1. Ba2PtZn3 in Fmmm, (0 0 1) slab, top layer 2 Zn, then Pt: DFT (r2SCAN) work function 3.8 eV
2. BaAs2 in Pc, (0 1 1) slab, top layer As, then As: r2SCAN+rVV10 work function 3.4 eV
3. Er2Pd3Ga5 in Cmc2_1, (0 1 0) slab: DFT (r2SCAN) work function 4.5 eV
4. WTc2O7 in I-4m2, (1 1 2) slab: DFT (r2SCAN) work function 5.6 eV
5. Y5Co5Ga in Cmcm, (011) surface, ending in Co over Y, Y, YCo2, Y and YCo2: DFT (r2SCAN) work function 3.0 eV
6. WCoP in Pnma, (1 0 0) slab, top layer W, then Co: DFT (r2SCAN) work function 4.2 eV
7. ScGe2 in Cmcm, (041) surface: DFT (LDA) work function 4.7 eV
8. Ni5Pd2Cu in P4/mmm, (1 0 3) slab: DFT-PBEsol work function 5.0 eV
9. Mn2Sb3Te in Pm, (101) surface, ending in Te over Sb: DFT (r2SCAN) work function 5.0 eV
10. CoAg2Al2 in I4mm, (1 0 0) slab, d_slab = 11.8 Å: r2SCAN+rVV10 work function 4.3 eV
11. Sc3Ni4Si4 in Immm, (0 1 5) slab, spin-restricted: r2SCAN+rVV10 work function 4.2 eV
12. Sc3PdPt2In3 in P-62m, (10-10) slab, top layer a half-occupied layer of ScPdIn, then In: DFT (r2SCAN) work function 4.0 eV
13. Hf2NiAl8 in P4/mmm, (1 0 0) slab, top layer Hf2NiAl3, then 5 Al: DFT (r2SCAN) work function 4.3 eV
14. RhCu5 in R32, (10-10) surface, 7.6 Å film: DFT-PBEsol work function 4.6 eV
15. MnP-type NiSi, (0 0 1) slab, d_slab = 5.5 Å: DFT (r2SCAN) work function 4.3 eV [experimental value: NiSi (Pnma): work function = 4.84 eV]
16. 1H-CaAlSi, (10-10) slab, top layer a half-occupied layer of Ca, then Al: DFT (r2SCAN) work function 3.4 eV